First-principles data

Within r2SCAN+rVV10, K1 Sc1 Se1 Te1 [R3m] is found to have an isochoric heat capacity (50 K) of 38.0 J/(mol K), an isochoric heat capacity (100 K) of 72.8 J/(mol K), an isochoric heat capacity (200 K) of 91.6 J/(mol K), an isochoric heat capacity (298 K) of 96.0 J/(mol K), an isochoric heat capacity (600 K) of 98.8 J/(mol K) and an isochoric heat capacity (1000 K) of 99.6 J/(mol K).
Fe8 Hf1 Sc3 [R3m] was studied in DFT (r2SCAN), where its energy above hull equals 0.0 meV/atom, its cohesive energy equals 4.85 eV/atom, its states at Fermi level equals 0.28 per eV per atom, its unenhanced Sommerfeld coefficient equals 7.9 mJ/(mol K²), its density equals 7.25 g/cm³ and its formation energy with spin-orbit coupling equals -0.200 eV/atom.
Au1 K3 Se2 [R-3c] was studied in r2SCAN+rVV10, where its vibrational entropy (50 K) equals 51.0 J/(mol K), its vibrational entropy (100 K) equals 120.6 J/(mol K), its vibrational entropy (200 K) equals 212.4 J/(mol K), its vibrational entropy (298 K) equals 269.4 J/(mol K), its vibrational entropy (600 K) equals 372.6 J/(mol K) and its vibrational entropy (1000 K) equals 448.8 J/(mol K).
Sr2RhPdZn [Imm2] was studied in DFT (r2SCAN), where its energy above hull equals 0.0 meV/atom, its cohesive energy equals 3.43 eV/atom, its states at Fermi level equals 0.35 per eV per atom, its unenhanced Sommerfeld coefficient equals 4.15 mJ/(mol K²) and its density equals 6.44 g/cm³.
Within DFT (r2SCAN), Ag2 Co1 Sc8 [Cm] is found to have an energy above hull of 91 meV/atom, a cohesive energy of 3.96 eV/atom, a states at Fermi level of 0.71 per eV per atom, an unenhanced Sommerfeld coefficient of 18.4 mJ/(mol K²) and a density of 4.39 g/cm³.
As1 Se5 Y5 [C2/m] was studied in r2SCAN+rVV10, where its energy above hull equals 0.0 meV/atom, its cohesive energy equals 5.61 eV/atom, its states at Fermi level equals 0.28 per eV per atom, its unenhanced Sommerfeld coefficient equals 7.3 mJ/(mol K²) and its density equals 5.37 g/cm³.
N1 Pb1 Sc1 Ti1 [P-3m1] was studied in PBEsol+DMFT, where its electronic heat capacity coefficient γ equals 5.768 mJ/(mol K²).
Cr3Si-type Mo3Al was studied in DFT (r2SCAN), where its vibrational entropy (50 K) equals 3.6 J/(mol K), its vibrational entropy (100 K) equals 22.8 J/(mol K), its vibrational entropy (200 K) equals 66.4 J/(mol K), its vibrational entropy (298 K) equals 100.4 J/(mol K), its vibrational entropy (600 K) equals 166.0 J/(mol K) and its vibrational entropy (1000 K) equals 216.0 J/(mol K).